First-principles data

SrTe (space group P6₃/mmc, no. 194) by PBEsol+D3(BJ) => unit cell volume (Z = 2) 140.9 Å³
BaSr2(O2)3 (space group P-1) by r2SCAN => unit cell volume (Z = 1) 135.6 Å³
Zn2In(BO3)Br2 (space group R3) by r2SCAN => unit cell volume (hexagonal axes, 27 atoms) 628.3 Å³
Al₂ZnSiN₄ (space group I4̄, no. 82) by r2SCAN => unit cell volume 165.0 Å³, number of atoms in the cell 16
Tl₅Se₃ (space group I4/mcm, no. 140) by r2SCAN => unit cell volume 918.1 Å³, number of formula units Z 4, volume per atom 28.69 Å³
VMo2 (space group I4/mmm) by PET-OMat-S (machine-learned potential) => unit cell volume 89.59 Å³, number of formula units Z 2, volume per atom 14.93 Å³
Zr2CN (space group Pnnm) by WC => unit cell volume 99.21 Å³, number of atoms in the cell 8, volume per atom 12.40 Å³
wurtzite InAs by PBE => unit cell volume 118.5 Å³, number of atoms in the cell 4, volume per atom 29.63 Å³
Ni₂CoPt₁₂ (space group I4/m, no. 87) by SevenNet-l3i5 (machine-learned potential) => unit cell volume (Z = 2) 445.2 Å³, volume per atom 14.84 Å³
CdBiS₂Br (space group C2/m, no. 12) by r2SCAN => unit cell volume 508.6 Å³, number of formula units Z 4
Cd₅HgS₃Se₃ (space group P3m1, no. 156) by LDA => unit cell volume (Z = 1) 306.1 Å³
CdCoO2 (space group Pbam) by PBE+U => unit cell volume 211.0 Å³, number of atoms in the cell 16